Calculated properties

compound, space group, method, remark, result
monoclinic Bi3SnIn4Au4, Pm, r2SCAN, -, conventional cell volume (12 atoms) 313.0 Å³; volume per atom 26.08 Å³
monoclinic Cu2SrO3, P2/m, PBEsol, doubtful: it relaxed to a cell whose proportions differ from the given one's by over 8%, cell volume 78.48 Å³; number of formula units Z 1; volume per atom 13.08 Å³
rhombohedral MoTiLiNaO6, R3, PET-MAD-S 1.6+D3(BJ) (machine-learned potential), -, "unit cell volume (hexagonal axes, 30 atoms) 321.0 Å³; volume per atom 10.70 Å³"
monoclinic HgCdSTe, Cm, optB88-vdW, -, conventional cell volume (16 atoms) 506.5 Å³; volume per atom 31.66 Å³
rhombohedral Ga2S3, R3m, rev-vdW-DF2, -, "unit cell volume (hexagonal axes, Z = 3) 304.8 Å³; volume per atom 20.32 Å³"
tetragonal ZnSn2MgO4, P4mm, PBE+D3(BJ), -, conventional cell volume 116.9 Å³; number of atoms in the cell 8; volume per atom 14.61 Å³
orthorhombic HfGeO4, Cmmm, r2SCAN, -, cell volume 130.8 Å³; number of atoms in the cell 12; volume per atom 10.90 Å³
rhombohedral In4K3RbSb4H4, R3m, PBEsol, -, "cell volume V (hexagonal axes, 48 atoms) 1364 Å³"
monoclinic GeN2Br2, C2/m, r²SCAN+rVV10, -, cell volume (10 atoms) 262.6 Å³
hexagonal AlGaYN3, P63mc, r2SCAN, -, unit cell volume (Z = 2) 158.2 Å³
cubic InNiRuZr, F-43m, HSE06, -, cell volume V (Z = 4) 258.2 Å³
cubic SrKSb, F-43m, vdW-DF2, -, unit cell volume 539.4 Å³; number of formula units Z 4